Calculated properties

## tetragonal Fe$_2$SiS$_4$ [#111]
Meep, on r²SCAN with the gap of HSE06 results
wire grid polarizer contrast ratio at 193 nm: 23.6 dB
transmission of the wire grid at 193 nm: 34 %